Simulation summary

crystal; space group; theory; result
Cu-Al compound Cu₃Al; Immm; r2SCAN; "plasma frequency ω_p 8.58 eV; root mean square (RMS) electron velocity on the Fermi surface 10.6 ×10⁵ m/s; product of resistivity and mean free path 7.40 ×10⁻¹⁶ Ω m²; ω_p,min 8.16 eV; ω_p,max 8.83 eV; ρ_0λ along the best axis 7.20 ×10⁻¹⁶ Ω m²"
Y-Pd-Ga compound YPd₉Ga₂; P4/mmm; r2SCAN; "plasma frequency ω_p 3.47 eV; root mean square (RMS) electron velocity on the Fermi surface 3.27 ×10⁵ m/s; product of resistivity and mean free path 16.0 ×10⁻¹⁶ Ω m²; ω_p,min 3.00 eV; ω_p,max 3.68 eV; ρ_0λ along the best axis 14.6 ×10⁻¹⁶ Ω m²"
Co-Ni-Ga compound Co₂NiGa₄; I4/mmm; r2SCAN; "plasma frequency ω_p 4.20 eV; root mean square (RMS) electron velocity on the Fermi surface 4.50 ×10⁵ m/s; product of resistivity and mean free path 13.7 ×10⁻¹⁶ Ω m²; ω_p,min 4.14 eV; ω_p,max 4.23 eV; ρ_0λ along the best axis 13.1 ×10⁻¹⁶ Ω m²"
cubic TbH₂; -; r2SCAN; "plasma frequency ω_p 4.76 eV; root mean square (RMS) electron velocity on the Fermi surface 6.92 ×10⁵ m/s; product of resistivity and mean free path 15.2 ×10⁻¹⁶ Ω m²"
Ag-Sn compound Ag₂Sn; C2/m; r2SCAN; "plasma frequency ω_p 6.88 eV; root mean square (RMS) electron velocity on the Fermi surface 11.1 ×10⁵ m/s; product of resistivity and mean free path 12.0 ×10⁻¹⁶ Ω m²; ω_p,min 6.17 eV; ω_p,max 7.45 eV; ρ_0λ along the best axis 10.4 ×10⁻¹⁶ Ω m²"
Mg₂NiIr₃Si₄ (magnesium nickel iridium silicide); P4̄m2; r2SCAN; "plasma frequency ω_p 3.90 eV; root mean square (RMS) electron velocity on the Fermi surface 4.77 ×10⁵ m/s; product of resistivity and mean free path 16.9 ×10⁻¹⁶ Ω m²; ω_p,min 2.83 eV; ω_p,max 4.34 eV; ρ_0λ along the best axis 13.6 ×10⁻¹⁶ Ω m²"
SrBiO₃ (strontium bismuth oxide); R3̄; r2SCAN; "plasma frequency ω_p 0.51 eV; root mean square (RMS) electron velocity on the Fermi surface 1.94 ×10⁵ m/s; product of resistivity and mean free path 371 ×10⁻¹⁶ Ω m²; ω_p,min 0.07 eV; ω_p,max 0.62 eV; ρ_0λ along the best axis 249 ×10⁻¹⁶ Ω m²"
Ag₂ICl₂; Immm; r2SCAN+rVV10; "plasma frequency ω_p 2.68 eV; root mean square (RMS) electron velocity on the Fermi surface 4.32 ×10⁵ m/s; product of resistivity and mean free path 31.6 ×10⁻¹⁶ Ω m²; ω_p,min 0.73 eV; ω_p,max 4.51 eV; ρ_0λ along the best axis 11.4 ×10⁻¹⁶ Ω m²"
Ba-Pd-Au compound BaPdAu; P6̄m2; r2SCAN; "plasma frequency ω_p 4.03 eV; root mean square (RMS) electron velocity on the Fermi surface 7.09 ×10⁵ m/s; product of resistivity and mean free path 21.6 ×10⁻¹⁶ Ω m²; ω_p,min 2.58 eV; ω_p,max 4.58 eV; ρ_0λ along the best axis 16.3 ×10⁻¹⁶ Ω m²"
Sr-Ca-Pt-Ag compound SrCaPtAg; Amm2; r2SCAN; "plasma frequency ω_p 4.09 eV; root mean square (RMS) electron velocity on the Fermi surface 6.61 ×10⁵ m/s; product of resistivity and mean free path 20.8 ×10⁻¹⁶ Ω m²; ω_p,min 3.25 eV; ω_p,max 4.89 eV; ρ_0λ along the best axis 15.6 ×10⁻¹⁶ Ω m²"
FeAuZn6; P4/mmm; r2SCAN; "plasma frequency ω_p 4.87 eV; root mean square (RMS) electron velocity on the Fermi surface 5.74 ×10⁵ m/s; product of resistivity and mean free path 13.9 ×10⁻¹⁶ Ω m²; ω_p,min 3.10 eV; ω_p,max 5.55 eV; ρ_0λ along the best axis 11.5 ×10⁻¹⁶ Ω m²"
Ca-Pt-Zn compound Ca₄Pt₂Zn₃; C2/m; r2SCAN; "plasma frequency ω_p 3.37 eV; root mean square (RMS) electron velocity on the Fermi surface 4.62 ×10⁵ m/s; product of resistivity and mean free path 21.7 ×10⁻¹⁶ Ω m²; ω_p,min 2.72 eV; ω_p,max 3.74 eV; ρ_0λ along the best axis 18.5 ×10⁻¹⁶ Ω m²"